We ran r²SCAN+rVV10 on C13H10Br2N2O in P21212 and found that its distance to the next valence band is 0.00 eV. We ran r²SCAN on Sm4Na5Si4O16F in No. 82 and found that its distance to the next valence band is 0.00 eV. When RbSrMgBr5 in C2/c is calculated with r²SCAN+rVV10, the distance to the next valence band is 0.00 eV. When Ruddlesden-Popper Al2La2SrO7 in No. 139 is calculated with r²SCAN, the distance to the next valence band is 0.00 eV. We ran r²SCAN on TaKTeO6 in No. 163 and found that its distance to the next valence band is 0.00 eV. We ran r²SCAN+rVV10 on the rubidium sodium thallium bromide RbNa2TlBr6 in No. 146 and found that its distance to the next valence band is 0.00 eV. We ran r²SCAN on the sodium thallium scandium fluoride NaTl2Sc3F12 in No. 166 and found that its distance to the next valence band is 0.02 eV. When intermetallic CsPb in No. 142 is calculated with r²SCAN, the distance to the next valence band is 0.16 eV.